{"formula": "Ca2Ge", "sg": "Fm-3m, No. 225", "case": "substitutional carbon impurity at the germanium site, in the growth environment that most promotes this defect", "xc": "r2SCAN with HSE06 band edges", "formation energy with Fermi level at valence band top (charge +4) [eV]": 2.46, "formation energy with Fermi level at valence band top (charge +3) [eV]": 2.15, "formation energy with Fermi level at valence band top (charge +2) [eV]": 2.14, "formation energy with Fermi level at valence band top (charge +1) [eV]": 2.12, "formation energy with Fermi level at valence band top (charge 0) [eV]": 2.04}
{"formula": "Cs4Mg3H10", "sg": "Cmce", "case": "K on Cs's site, site 8f at 0 0.05 0.36, in equilibrium with the phases into which the crystal would decompose", "xc": "r2SCAN with HSE06 band edges", "formation energy with Fermi level at valence band top (charge +2) [eV]": -2.33, "formation energy with Fermi level at valence band top (charge 0) [eV]": 0.17, "formation energy with Fermi level at valence band top (charge -1) [eV]": 4.71}